Computed values

Pt2Mo-type VNi2 (space group Immm); r²SCAN; unit cell volume 66.60 Å³; number of atoms in the cell 6; volume per atom 11.10 Å³
Ba2Ru2N3F3 (space group No. 42); GGA-PBE; unit cell volume 782.4 Å³; number of formula units Z 4
Ca2Sc2O5 (space group P-1); r²SCAN; volume of the conventional unit cell (Z = 2) 241.9 Å³; volume per atom 13.44 Å³
CaBi(AsO4)2 (space group No. 82); r²SCAN; cell volume V (Z = 2) 288.2 Å³
Cu2In (space group No. 139); r²SCAN+SOC; cell volume (6 atoms) 88.35 Å³
NbV2 (space group No. 227); GGA-PBEsol; cell volume (Z = 8) 353.4 Å³
TiN2O6 (space group No. 1); r²SCAN+U+rVV10; unit cell volume 590.9 Å³; number of atoms in the cell 45; volume per atom 13.13 Å³
Bi2Sb2Te3Se3 (space group No. 166); r²SCAN+D4; unit cell volume (hexagonal axes, 30 atoms) 936.0 Å³; volume per atom 31.20 Å³